When tetragonal cobalt monoselenide [P4/nmm] (double counting: fixed, bands: r2scan, kelvin: 600) is calculated with r²SCAN+DMFT at 600 K with a fixed double counting, the magnetic ions' share of the states at the poorer edge of the gap by DMFT, taken as 0 if there is no gap or a wide band sets it is 0.00 %.

When N incorporated on the O sublattice (NO) in monoclinic neodymium sulfate hydroxide (Nd(SO4)(OH)) [P2_1/c] (4e position (0.2, 0.07, 0.95), grown under conditions most conducive to this defect) is calculated with r²SCAN with HSE06 band edges, the formation energy with Fermi level at valence band top (charge +3) is -0.85 eV, the formation energy with Fermi level at valence band top (charge +1) is 1.59 eV, the formation energy with Fermi level at valence band top (charge 0) is 3.44 eV and the formation energy with Fermi level at valence band top (charge -1) is 6.26 eV.

When monoclinic KV2AsO8 [C2/m] is calculated with DFT (r2SCAN), the electron density of states mass is 13 m_e, the effective density of conduction states at 300 K is 1.2e+21 per cm³, the distance to the next conduction band is 0.58 eV, the hole mass is 3.1 m_e, the hole density of states mass is 4.2 m_e and the effective density of valence states at 300 K is 2.2e+20 per cm³.

When trigonal CsNp(AsO4)2 [P-3] is calculated with r²SCAN shifted to the HSE06 gap, the refractive index at 589 nm (across c) is 1.75 and the refractive index at 589 nm (along c) is 1.80.

When Rh4IrPt7 [P-3m1] is calculated with DFT (r2SCAN), the shear modulus is 99.4 GPa, the Young's modulus is 267 GPa, the Poisson ratio is 0.34, the density is 18.6 g/cm³, the hydrostatic bulk modulus is 284 GPa and the universal anisotropy index is 0.25.

We ran DFT (r2SCAN) on NpH2 [Fm-3m] and found that its interband ε2 (3 eV) is 6.0 and its interband ε2 (5 eV) is 3.7.

When Mg4ZnS5 [R3m] is calculated with DD-r²SCANH with spin-orbit coupling, the computed band gap is 4.90 eV.

We ran r²SCAN and r²SCAN+rVV10 on monoclinic BaAg2SiSe2S2 [C2] (remark: signs depend on the cell's orientation) and found that its ions' part of the Pockels coefficient (r32) is -2.06 pm/V, its ions' part of the Pockels coefficient (r43) is -2.00 pm/V, its ions' part of the Pockels coefficient (r12) is 1.55 pm/V, its ions' part of the Pockels coefficient (r61) is 1.38 pm/V, its ions' part of the Pockels coefficient (r22) is -0.09 pm/V and its ions' part of the Pockels coefficient (r63) is -0.63 pm/V.